At the r²SCAN level, sodium cuprate(III) (Pnnm, no. 58) shows an E_f of -1.13 eV per atom.

According to LDA, RuCuTi₂ (Fm3̄m, no. 225) has a single-crystal elastic constant C44 of 81.45 GPa, a Poisson's ratio (Hill) of 0.404, a longitudinal sound velocity v_l (polycrystalline) of 5.696 km/s, a polycrystalline transverse sound velocity of 2.281 km/s and a Debye temperature from elastic wave velocities of 321.4 K.

At the HSE06 level, a nitrogen–yttrium defect pair (N_O–Y_Zr) in zircon (ZrSiO₄) (remark: N_O–Y_Zr(+4) may not be converged; the host may rearrange around N_O–Y_Zr(+4)) shows a net spin moment at charge +4 of 0 μB.

According to r²SCAN, MgVB4 (P6/mmm) has a real part of the dielectric constant at a wavelength of 633 nm of 0.93 and an imaginary part of the dielectric constant at a wavelength of 633 nm of 13.

At the r2SCAN+rVV10 level, Y₈Sn₃GeTe₄ (R3̄m, no. 166) shows a L* value of 67, a CIELAB red-green coordinate a* of 2, a b* value of 2 and a chroma (C*_ab) of 3.

According to r2SCAN+U, CuNi₂Ti₃(PO₄)₆ (P1, no. 1) has a net spin moment of 0.00 μB per atom.

At the r²SCAN level, the (010) surface of Sc3CS2 (Immm) (ending in Sc3CS2 over Sc3CS2) shows a work function of 2.87 eV.

According to r2SCAN+rVV10, Cs₃Rb₂(O₂)₄ (C2/m, no. 12) has a net spin moment of 0.23 μB per atom.

According to r2SCAN+D3(BJ), Sn₄TiS₄Se₆ (P3m1, no. 156) has a lowest Γ-point phonon frequency excluding acoustic modes (imaginary reported as negative) of 13.03 cm^-1.

According to r2SCAN+rVV10, Ho₂NBrCl₂ (C2/m, no. 12) has a VB1–VB2 splitting of 0.45 eV.

According to r2SCAN+rVV10, an AlInAs₂ (100) [zincblende (110)]/Sb₂Se₃ (100) stack has a work of interfacial separation of 0.724 J/m2, a closest atomic contact across the interface of 2.45 Å and an interface dipole (ID) of 0.120 eV.

At the r²SCAN level, CuAg₂Au₂Zn (Pmc2₁, no. 26) shows an E_f of -0.10 eV per atom.

At the r2SCAN+rVV10 level, Ga₂TeSe₂ (I4₁md, no. 109) shows a specific isochoric heat capacity c_v at T = 298 K of 0.278 kJ/(kg K).

At the HSE06+D3 level, Pb₄SnTeS₄ (R3m, no. 160) shows a computed VBM–CBM gap of 0.50 eV.

According to r²SCAN, BaPt₃P (P4mm, no. 99) (fixed SrPt₃P cell) has a computed VBM–CBM gap of 0.00 eV.

At the r²SCAN level, Sc₃CrMn₈ (P1, no. 1) shows a maximum sphere-projected spin moment of 3.62 μB.